DFT results

| crystal | symmetry | functional | result |
|---|---|---|---|
| CsEu2F8 | Cmmm | DFT (r2SCAN) | Eu–F nearest-neighbor distance 2.20 Å; distance between nearest fluorine atoms 2.21 Å; Cs–F nearest-neighbor distance 3.10 Å |
| Y2RuCuC | P4/mmm | DFT (r2SCAN) | Ru–C nearest-neighbor distance 1.92 Å; Y–C nearest-neighbor distance 2.46 Å; Y–Cu nearest-neighbor distance 3.13 Å |